First-principles data

Calculations on intermetallic Au2Sn3Pb in Pn-3m, cubic with hybrid DFT (HSE06) yield a cell volume of 312.1 Å³, a number of formula units Z of 2 and a volume per atom of 26.01 Å³.

With r2SCAN+SOC, we obtain for intermetallic Au3Cu2 in R-3m, rhombohedral a cell volume (hexagonal axes) of 230.0 Å³, a number of atoms in the cell of 15 and a volume per atom of 15.34 Å³.

Calculations on Fe8Co15B6 (iron cobalt boride) in Fm-3m, cubic with DFT (r2SCAN) yield a cell volume (116 atoms) of 1152 Å³.

With r2SCAN+rVV10, we obtain for C10H12I4N2Pb in P21/c, monoclinic a cell volume of 861.9 Å³, a number of atoms in the cell of 58 and a volume per atom of 14.86 Å³.

With MACE-MPA-0 (machine-learned potential), we obtain for hcp zinc a cell volume of 30.37 Å³ and a number of atoms in the cell of 2.

Calculations on β-tin with GFN1-xTB (tight binding) yield a cell volume of 88.87 Å³ and a number of atoms in the cell of 4.

With rev-vdW-DF2, we obtain for As3 La6 P1 in Cm, monoclinic a cell volume of 661.8 Å³ and a number of formula units Z of 2.

Calculations on BeCdZn2Se4 in R3m with PBEsol+U yield a cell volume (hexagonal axes, Z = 3) of 527.2 Å³.

Calculations on intermetallic Ir5Ag in P4/mmm, tetragonal with HSEsol yield a cell volume of 85.43 Å³ and a number of formula units Z of 1.

With MACE-MPA-0 (machine-learned potential), we obtain for Mn4ZnO8 (manganese zinc oxide) in C2/m, monoclinic a cell volume of 308.9 Å³ and a number of atoms in the cell of 26.

With DFT-PBE, we obtain for monoclinic potassium hexabromostannate a cell volume (Z = 2) of 654.7 Å³.

With CHGNet 0.3.0 (machine-learned potential), we obtain for hexagonal FeSe in P63/mmc a cell volume of 63.97 Å³ and a number of atoms in the cell of 4.

Calculations on antifluorite lithium selenide in Fm-3m, cubic with hybrid DFT (HSE06) yield a cell volume (12 atoms) of 214.3 Å³ and a volume per atom of 17.86 Å³.

Calculations on Cr3C2 (chrome carbide) in Cmcm, orthorhombic with DFT-PBEsol yield a cell volume of 173.6 Å³ and a number of formula units Z of 4.

Calculations on CsTlSnSe3 (cesium thallium tin selenide) in P-1, triclinic with r2SCAN+rVV10 yield a cell volume of 455.5 Å³ and a number of formula units Z of 2.

Calculations on rock-salt lead(II) telluride in Fm-3m, cubic with DFT-PBE yield a cell volume of 282.6 Å³ and a number of formula units Z of 4.